Simulation summary

GGA-PBEsol predicts that ZrTiAg (space group I4mm) has a min. optical phonon freq. at Γ (imag. as negative) of 125.1 1/cm.

r2SCAN+rVV10 predicts that rhombohedral Sb₈Se₉ (space group R3̄m) has an intraband plasma frequency of 0.39 eV, a vF,rms of 2.56 ×10⁵ m/s, a smallest intraband plasma frequency of 0.23 eV, a highest plasma frequency ωp in any direction of 0.44 eV and an electrical resistivity times electron mean free path (ρ·λ) for transport along the best axis of 771 ×10⁻¹⁶ Ω m².

r²SCAN predicts that hexagonal LaZn₂Al₃ (space group P6/mmm) has a mean atomic volume of 19.0 Å^3/atom.

r2SCAN+U gives monoclinic Na₂RaFeV₂O₈ (space group C2/m) a n(Fe 3d) per atom summed over filled states of 6.1, a Fe 3d-band center vs. VBM (occupied states) of -3.77 eV, a n(V 3d) per atom summed over filled states of 3.0, a V 3d-band center vs. VBM (occupied states) of -5.09 eV, a n(O 2p) per atom summed over filled states of 5.0 and an O 2p-band center vs. VBM (occupied states) of -4.13 eV.

r²SCAN gives trigonal Al₁₅BN₁₆ (space group P3m1) a mean atomic volume of 10.1 Å^3/atom.

r²SCAN predicts that orthorhombic MgIrO₄ (space group Cmmm) has a shear modulus G of 78 GPa and a Young's modulus of elasticity of 202 GPa.

r²SCAN predicts that hexagonal NbRhZn (space group P6₃/mmc) has a dip position in the reflection spectrum of 700 nm and a reflectance R(λ_dip) of 57 %.

r²SCAN predicts that hexagonal Ce₅Si₃ (space group P6₃/mcm) has a cerium 5d density of states at the Fermi energy per eV per cerium atom of 0.49, a cerium 4f density of states at the Fermi energy per eV per cerium atom of 1.19 and a silicon 3p density of states at the Fermi energy per eV per silicon atom of 0.12.